DFT results

r²SCAN gives SrPd5In7 (Imm2) a permittivity at 633 nm (ε1) of -8.8 and a permittivity at 633 nm (ε2) of 15.
GGA-PBEsol predicts that IrAl6Si2 (P31m) has a density of states within about 0.4 eV of the Fermi level of 0.238 states/eV per atom.
r2SCAN+rVV10 predicts that Al(111) covered by NbP(001) has a shortest distance across of 2.65 Å.
r2SCAN+rVV10 predicts that La4BiPS2 (P2/m) has an elastic constant (C11) of 122 GPa, an elastic constant (C12) of 39.0 GPa, an elastic constant (C13) of 54.4 GPa, an elastic constant (C22) of 127 GPa, an elastic constant (C23) of 56.0 GPa and an elastic constant (C33) of 111 GPa.